First-principles data

SrNi4O8 (space group R-3m), start: r²SCAN+U by DFT (r2SCAN+U) => Eg (r2SCAN+U starting point of G0W0) 0.55 eV